{"formula": "CaLi5", "sg": "No. 191", "xc": "DFT-PBEsol", "cell volume V [Å³]": 146.2, "number of atoms in the cell": 6}
{"formula": "Ti2CH", "sg": "No. 166", "xc": "DFT (r2SCAN)", "unit-cell volume (hexagonal axes) [Å³]": 119.2, "number of formula units Z": 3, "volume per atom [Å³]": 9.930}
{"formula": "CdZrCSe", "sg": "No. 156", "xc": "MACE-MPA-0 (machine-learned potential)", "volume of the unit cell [Å³]": 92.82, "number of formula units Z": 1}
{"formula": "SiGeS4", "sg": "No. 82", "xc": "DFT-PBEsol", "volume of the unit cell [Å³]": 270.2, "number of formula units Z": 2}